Calculated properties

| Crystal | Symmetry | System | Theory | Remark | Result | experiment |
|---|---|---|---|---|---|---|
| cubic BVO (BiVO₄) | P2₁3, cubic | - | DFT-r2SCAN | - | calculated Eg^dir 3.75 eV | - |
| tetragonal ytterbium neptunium oxide Yb₂NpO₆ | P4₂/mnm, tetragonal | - | r2SCAN+U | - | net spin moment 0.1 μB/atom | - |
| monoclinic sodium scandium protactinium selenide Na₂ScPaSe₄ | P2/m, monoclinic | - | DFT-r2SCAN | - | Sc 3d PDOS per atom integrated over occupied states 1.7; Pa 6d PDOS per atom integrated over occupied states 2.6; Pa 5f PDOS per atom integrated over occupied states 1.8; protactinium 5f band centre (filled states only, Fermi level at zero) -1.21 eV; Se 4p PDOS per atom integrated over occupied states 4.7; selenium 4p band centre (filled states only, Fermi level at zero) -3.85 eV | - |
| R-phase BFO | - | - | r2SCAN+U | - | lowest optical phonon frequency at Γ 80 cm⁻¹ | - |
| rhombohedral chromium molybdenum oxide CrMoO₃ | R3̄, rhombohedral | - | DFT-r2SCAN | - | average spin moment per Cr atom including induced moments 2.88 Bohr magnetons; average spin moment per Mo atom including induced moments 2.14 Bohr magnetons | - |
| monoclinic Rh₄GeAs₃ | Pm, monoclinic | - | DFT-r2SCAN | - | bulk modulus K 176 GPa | - |
| Ti12SnBi3 | Pmmm | - | DFT-r2SCAN | - | ωp 2.50 eV; Fermi velocity vF (rms) 2.41 ×10⁵ m/s; product of electrical resistivity ρ and carrier mean free path λ 22.0 ×10⁻¹⁶ Ω m²; minimum plasma energy ħω_p 2.48 eV; ωp,max 2.50 eV; ρ0λ along the best axis 21.6 ×10⁻¹⁶ Ω m² | - |
| Mg6Zn2Ga | Immm | - | DFT-r2SCAN | - | second-order elastic constant C11 80.5 GPa; second-order elastic constant C12 26.8 GPa; second-order elastic constant C13 40.0 GPa; second-order elastic constant C22 88.1 GPa; second-order elastic constant C23 35.6 GPa; second-order elastic constant C33 65.1 GPa | - |
| Nb2MoIr | Fm-3m | - | SOGGA11 | - | second-order elastic constant C44 73.93 GPa; ν (Hill average) 0.346; polycrystalline longitudinal sound velocity 5.266 km/s; vt (polycrystal) 2.558 km/s; Debye temperature (elastic) 337.9 K | - |
| rhombohedral tungsten rhodium phosphide W₃RhP₂ | R3̄m, rhombohedral | - | r2SCAN+rVV10 | - | cell volume per atom 15 A^3/atom | - |
| β-gallium(III) oxide | C2/m, monoclinic | temperature: 300 | DFT-r2SCAN | - | max. principal κL (300 K, BTE, r2SCAN) 21.87 W m-1 K-1; κL (avg., isotopically pure, 300 K, r2SCAN-BTE) 17.80 W m-1 K-1; Γ_4ph/Γ_total of heat-carrying phonons at 300 K (r2SCAN, BTE) 4.7 %; r2SCAN BTE mean free path Λ50 at 50% thermal conductivity accumulation at 300 K 73.0 nm; lattice contribution to the thermal conductivity along a at 300 K (Boltzmann transport, r2SCAN functional) 13.75 W m-1 K-1; b-axis lattice thermal conductivity at 300 K from the Boltzmann transport equation with r2SCAN 21.87 W m-1 K-1 | thermal conductivity 21 W/(m K) (β) |
| rhombohedral hafnium tin nitride HfSnN₂ | R3̄m, rhombohedral | - | r2SCAN+rVV10 | - | cell volume per atom 14 A^3/atom | - |
| tetragonal intermetallic CrPt₂Al | P4/mmm, tetragonal | - | PBEsol+DMFT | - | calculated energy band gap 0.0 eV | - |
| monoclinic calcium thiocyanate (Ca(SCN)₂) | C2/c, monoclinic | S_N | DFT-HSE06 | - | (+1/0) level relative to the valence band maximum 2.29 eV; donor ionization energy (+1/0) 2.31 eV; acceptor ionization energy (0/−1) 2.38 eV; (0/−1) level's depth below the conduction band minimum 2.22 eV; (−1/−2) level relative to the valence band maximum 3.31 eV; (−1/−2) level's depth below the conduction band minimum 1.29 eV | - |
| tetragonal intermetallic Ta₆VFe (100) | I4/mmm, tetragonal | 8.9 Å thin film | DFT-r2SCAN | - | vacuum work function 4.7 eV | - |
| hexagonal yttrium rhodium silicide YRh₃Si₂ | P6/mmm, hexagonal | - | DFT-r2SCAN | - | bulk modulus K 191 GPa | - |
| Na2MgSiO4 | Pna21 | - | DFT-r2SCAN | - | cv at 298 K 0.887 kJ/(kg K) | - |
| hexagonal neodymium manganese gallium sulfide Nd₃MnGaS₇ | P6₃, hexagonal | - | DFT-r2SCAN | - | maximum magnon velocity v_max 18 km/s; magnon velocity (minimum) 1.4 km/s | - |
| ScTi7Ni4 | Imma | middle pair | DFT-HSE06 | doubtful: it includes the strain energy of another functional's geometry | pairwise interaction energy ΔE_int (positive = repulsive) -0.024 eV | - |
| KLiYF5 | P21/c | - | DFT-r2SCAN | - | average electron effective mass 0.66 m_0 | - |
| monoclinic strontium yttrium sulfide SrY₄S₅ | C2/m, monoclinic | - | DFT-r2SCAN | metallic, and in good metals electrons carry most of the heat | bulk modulus divided by modulus of rigidity 1.71; longitudinal elastic wave velocity (vl) 5.78 km/s; vt 3.32 km/s; average sound speed v_avg 3.68 km/s; Debye temperature TD 391 K; minimum phonon thermal conductivity 0.88 W m-1 K-1 | - |
| trigonal Mg₂Ga₂Se₂S₃ | P3̄m1, trigonal | T = 300 K | r2SCAN+rVV10 | - | median vg of heat-carrying phonons along the direction of lowest κ 1.1 km/s; median lifetime of phonons carrying heat along the worst-conducting direction 42 ps | - |
| triclinic barium magnesium fluoride Ba₆Mg₁₁F₃₄ | P1̄, triclinic | T = 300 K | DFT-r2SCAN | - | phonon frequency at which cumulative κ_lat reaches 50% of the total 40 cm⁻¹; phonon frequency at which cumulative κ_lat reaches 90% of the total 205 cm⁻¹ | - |
| hexagonal zirconium titanium carbide Zr₂TiC | P6̄m2, hexagonal | - | DFT (LDA) | - | electronic density of states near the Fermi level (within about 0.2 eV) 0.684 states/eV per atom | - |